At the r2SCAN meta-GGA level, Sc6IrGe2 in P-62m, no. 189 shows a D(EF) with spin-orbit interaction of 0.68 per eV per atom. At the r2SCAN meta-GGA level, NbCoGa2 in P4/mmm (-3% uniaxial strain along [100], other dimensions held) shows a density of electronic states g(E) within roughly 0.2 eV on either side of the Fermi level of 0.396 states/eV per atom, a mean Fermi velocity ⟨vF⟩ of 4.983 10⁵ m/s, a spin polarisation of the electronic states near the Fermi level of 1.61 %, a largest on-site spin moment of 0.753 μB, an E_strained − E_unstrained of 11.37 meV per atom and a uniaxial stress σ (positive in tension) of -9.106 GPa. At the r2SCAN+U level, BaNi2(PO4)2 in R-3, no. 148 shows a formation energy per atom of -2.45 eV/atom. At the GGA-PBEsol level, WCrNi in Imma, no. 74 (+2% (010) biaxial strain) shows a density of electronic states g(E) within roughly 0.2 eV on either side of the Fermi level of 1.152 states/eV per atom, an E_strained − E_unstrained of 12.82 meV per atom and a half-trace of the in-plane stress tensor (compression negative) of 8.139 GPa. According to DFT-LDA, YPtP2 in I-4m2, no. 119 has a V/N of 17.9 Å³ per atom. As measured, Mg3BeAl8O16 (P63mc) has a density of 3.61 g/cm³ (taaffeite, specific gravity). According to r2SCAN meta-GGA, Mg3BeAl8O16 in P6_3mc, no. 186 has an E above hull of 24 meV per atom, a cohesive energy Ec of 6.20 eV/atom and a ρ_calc of 3.60 g/cc. At the r2SCAN+U level, ZnCoAl4O8 in F-43m, no. 216 shows a per-atom electron population of the occupied Zn(3d) states of 9.9, a normalized first moment of the occupied Zn 3d projected density of states about the VBM of -4.61 eV, a per-atom electron population of the occupied Co(3d) states of 7.2, a normalized first moment of the occupied Co 3d projected density of states about the VBM of -2.19 eV, a per-atom electron population of the occupied Al(3p) states of 0.7 and a normalized first moment of the occupied Al 3p projected density of states about the VBM of -4.57 eV. At the r2SCAN+rVV10 level, Ag2AlSnSe4 in I-4, no. 82 shows a magnetisation μ0M of 0.042 T and a spin polarization at the Fermi level of 26 %. At the r2SCAN meta-GGA level, a chemically disordered alloy of Cu2HgSiSe1.5S2.5 in Pmn2_1, no. 31 shows an energy of mixing of 5.4 meV per atom, an interaction parameter Ω of 0.046 eV per shared site, a ρ_calc of 5.64 g/cc and a deviation from Vegard's law, (V − V_Vegard)/V_Vegard of 0.0 %. At the r2SCAN+rVV10 level, GaS2 in P-1, no. 2 (temperature: 300 K) shows a lattice thermal conductivity along the a axis of 11 W/m·K, a κL,b of 1.5 W/m·K and a lattice part of the thermal conductivity along c of 7.4 W/m·K. At the r2SCAN+rVV10 level, Cs2CdZn5O7 in Pmn2_1, no. 31 shows a calculated band-gap energy of 1.20 eV. According to r2SCAN meta-GGA, AgCdGaTeSe2 in C222_1, no. 20 has a V/N of 28.0 Å³ per atom.